According to DFT-r2SCAN, Fe2BeB2 in P4/mbm has a cell volume V (10 atoms) of 78.30 Å³.